Simulation summary

Crystal  Space group  Case  Method  Remark  Result
monoclinic Al3GaV4  C2/m  -  r²SCAN  The state that began with all its spins parallel has lost its moments, and lies 55 meV per spin above this order in r2SCAN, which is far less than parallel spins do in the model. So its spins don't follow the model, and none of these values can be relied on  TN 1190 K; T_ord (mean field) 1740 K; Weiss temperature θW -1820 K; spin wave (SW) bandwidth WSW 641 meV; highest magnon speed 200 km/s
TiCr2 in contact with SiGe(110)  -  -  r²SCAN with HSE06 band edges  this method failed its lab check  Schottky barrier Φn 0.72 eV; Schottky barrier Φp 0.31 eV
Se0.875Fe0.125O2  P42/mbc  random alloy  r²SCAN+rVV10  The cell didn't keep the structure that is given, since its atoms moved up to 1.5 Å from their sites and it was strained by 6%, so its values are those of a distorted form  atomic volume 14.4 A^3/atom
monoclinic Cd2Rb2SnTe4  C2/m  -  HSEsol  -  theoretical minimum vertical band gap 1.708 eV
MgGe2I6  C2/m  -  r²SCAN+rVV10  -  frequency of the lowest Γ-point optical mode (negative values denote imaginary frequencies) 38.85 cm^-1
PdP2O6  Pmna  electrons  r²SCAN + spin-orbit coupling  The electrons are so heavy that they may hop rather than move in bands, which the calculation assumes  thermoelectric power at 300 K and a carrier density of 1e+18 cm⁻³ -745 uV/K; thermoelectric power at 300 K and a carrier density of 1e+19 cm⁻³ -546 uV/K; thermoelectric power at 300 K and a carrier density of 1e+20 cm⁻³ -348 uV/K; thermoelectric power at 300 K and a carrier density of 1e+21 cm⁻³ -155 uV/K
ZnMnO3  R-3  -  PBEsol  -  frequency of the lowest Γ-point optical mode (negative values denote imaginary frequencies) 135.8 cm^-1
orthorhombic stannic selenide  Ibam  -  r²SCAN+rVV10  -  principal EFG component Vzz at the Sn site 3.94 ×10²¹ V/m²; asymmetry parameter η of the Sn EFG tensor 0.86; principal EFG component Vzz at the Se site -38.3 ×10²¹ V/m²; asymmetry parameter η of the Se EFG tensor 0.34
sulvanite-type Cu3NbTe4  -  -  r²SCAN+rVV10  -  rms atomic displacement of copper per Cartesian direction at 0 K 0.049 angstrom; rms atomic displacement of niobium per Cartesian direction at 0 K 0.035 angstrom; rms atomic displacement of tellurium per Cartesian direction at 0 K 0.038 angstrom
rhombohedral AcClTl  R-3m  -  r²SCAN shifted to the HSE06 gap + spin-orbit coupling  -  refractive index n (λ → ∞) 3.79; ε∞ 14.4; optical constant n at 589 nm 3.96; zero-frequency electronic birefringence Δn(0) 0.682; birefringence at a wavelength of 589 nm 0.277; direct absorption edge (α = 1 μm⁻¹) 0.89 eV
tetragonal AuIr2Mg4  I4/mmm  193Ir Mössbauer spectroscopy  r²SCAN  -  iridium isomer shift referenced to metallic iridium -0.11 mm/s
monoclinic K3LiPa2S6  C2/m  -  r²SCAN+rVV10  -  principal EFG component Vzz at the Li site 0.031 ×10²¹ V/m²; asymmetry parameter η of the Li EFG tensor 0.27; Li quadrupolar coupling magnitude 0.030 MHz; highest zero-field quadrupole resonance frequency of the Li nuclei 0.015 MHz
orthorhombic NiPt2  Immm  -  r²SCAN  -  total magnetic moment per atom 0.58 μB/atom
orthorhombic GaInO3  Pna21  -  HSE06  -  minimum vertical separation between the two lowest conduction bands near the CBM (HSE06, up to 5 eV) 2.47 eV
orthorhombic Au4InY  Cmmm  -  r²SCAN  -  Y 4d PDOS at EF (states/eV/Y atom) 0.64; Au 5d PDOS at EF (states/eV/Au atom) 0.053; In 5s PDOS at EF (states/eV/In atom) 0.087; In 5p PDOS at EF (states/eV/In atom) 0.35
tetragonal Bi2MgZr  P4/mmm  -  r²SCAN+rVV10  metallic, and in good metals electrons carry most of the heat  bulk modulus divided by modulus of rigidity 2.33; speed of longitudinal sound waves 3.49 km/s; vt 1.82 km/s; vm 2.04 km/s; Debye temperature (ΘD) 208 K; minimum lattice contribution to the thermal conductivity 0.47 W/m·K